DFT results

* a-HfO2 with a CaPd metal gate: r2SCAN meta-GGA (remark: a learned potential made the glass; this method failed a lab check: effective work function on HfO₂) effective work function 3.33 eV
* a-Al2O3 with a Zn3Ta metal gate: r2SCAN meta-GGA (remark: a learned potential made the glass; this method failed a lab check: effective work function on HfO₂) effective work function 3.87 eV